DFT results

[r2SCAN] SrCa2SnH2 (Cmcm): electron effective mass for density of states calculations = 0.39 mₑ, N_c at room temperature = 6.2e+18 per cm³, CB1–CB2 separation = 0.66 eV, hole mass = 0.46 mₑ, hole DOS effective mass = 0.72 mₑ, valence band effective density of states N_v at room temperature = 1.5e+19 per cm³